crystal  space group  functional  remark  result
Lu<sub>2</sub>O<sub>12</sub>Si<sub>3</sub>V<sub>2</sub>  I4<sub>1</sub>/acd  r²SCAN+U+rVV10  -  volume of the unit cell 1672 Å³; number of formula units Z 8
Bi<sub>2</sub>Fe<sub>4</sub>O<sub>9</sub>  Pbam  r²SCAN+U  -  volume of the conventional unit cell (Z = 2) 410.4 Å³; volume per atom 13.68 Å³
Th4GeAsS2  P2/m  r²SCAN+rVV10  -  unit-cell volume (Z = 1) 203.0 Å³
Fe<sub>2</sub>Mn<sub>2</sub>NiPd  P2/m  GGA-PBEsol  doubtful: two programs disagree under PBEsol  volume of the conventional unit cell 67.02 Å³; number of atoms in the cell 6